First-principles data

Task: estimate the r²SCAN result for rhombohedral ordered NaIn0.5Al0.5F3 (R3).
Answer: conventional cell volume (hexagonal axes) 430.5 Å³ and number of atoms in the cell 30

Q: What does r²SCAN give for Cu3Zn2O5 (P42/mmc)?
A: The conventional cell volume is 224.0 Å³, the number of atoms in the cell is 20 and the volume per atom is 11.20 Å³.

Task: estimate the PBEsol result for monoclinic ZrTi6C2N5 (Cm).
Answer: conventional cell volume 277.1 Å³ and number of atoms in the cell 28

Task: estimate the PBE+U result for orthorhombic Ca3Mn2InO8 (Pmm2).
Answer: conventional cell volume 174.3 Å³ and number of formula units Z 1

Task: estimate the PET-OMat-S (machine-learned potential) result for zinc-blende GaN (F-43m).
Answer: conventional cell volume 94.06 Å³ and number of formula units Z 4

Q: What does PBE give for trigonal AlBNAs (P3m1)?
A: The conventional cell volume is 50.37 Å³, the number of formula units Z is 1 and the volume per atom is 12.59 Å³.

Q: What does r²SCAN give for orthorhombic CaGe2O5 (Pbca)?
A: The conventional cell volume (64 atoms) is 698.9 Å³.

Q: What does r²SCAN give for monoclinic MnGa (P21)?
A: The conventional cell volume is 119.1 Å³, the number of formula units Z is 4 and the volume per atom is 14.89 Å³.

Task: estimate the r2SCAN+rVV10 result for CaCuRuGe2 (I-4m2).
Answer: conventional cell volume 173.5 Å³ and number of atoms in the cell 10

Task: estimate the PBEsol result for InAl2As2Sb (P3m1).
Answer: conventional cell volume 159.5 Å³ and number of atoms in the cell 6

Task: estimate the HSE06+D3 result for orthorhombic InAlS2Se (Cmc21).
Answer: conventional cell volume 471.9 Å³ and number of atoms in the cell 20

Q: What does LDA give for cubic NbAgCu4 (F-43m)?
A: The conventional cell volume (24 atoms) is 304.2 Å³.

Task: estimate the r2SCAN+rVV10 result for SiCCl2F6 (P21).
Answer: conventional cell volume (20 atoms) 333.6 Å³

Q: What does r2SCAN+rVV10 give for tetragonal ordered In0.5Ga0.5S (I4/mcm)?
A: The conventional cell volume (16 atoms) is 359.7 Å³.

Q: What does PET-OMat-S+D3(BJ) (machine-learned potential) give for trigonal In3AlGa2N6 (P31m)?
A: The conventional cell volume is 160.7 Å³ and the number of atoms in the cell is 12.

Task: estimate the PBE result for monoclinic NaOH (C2/c).
Answer: conventional cell volume (24 atoms) 282.0 Å³

Task: estimate the r²SCAN result for orthorhombic Ta2CoB2 (Immm).
Answer: conventional cell volume (Z = 2) 109.4 Å³

Task: estimate the optB86b-vdW result for NaNCSe (R3m).
Answer: conventional cell volume (hexagonal axes, 12 atoms) 255.3 Å³

Task: estimate the r2SCAN+D3 result for cubic TiBr4.
Answer: conventional cell volume (Z = 8) 1391 Å³ and volume per atom 34.77 Å³

Task: estimate the PBEsol result for cubic KNbO3 (Pm-3m).
Answer: conventional cell volume 63.33 Å³, number of formula units Z 1 and volume per atom 12.67 Å³

Task: estimate the PBEsol result for TaMoSi (Pnma).
Answer: conventional cell volume 181.9 Å³ and number of formula units Z 4

Task: estimate the r²SCAN result for monoclinic MgBi2O4 (C2/m).
Answer: conventional cell volume 201.9 Å³, number of formula units Z 2 and volume per atom 14.42 Å³

Task: estimate the rev-vdW-DF2 result for SnReS2Se2 (P-3m1).
Answer: conventional cell volume 129.8 Å³ and number of atoms in the cell 6

Task: estimate the r²SCAN result for hexagonal CrN2 (P63/mmc).
Answer: conventional cell volume 46.74 Å³ and number of formula units Z 2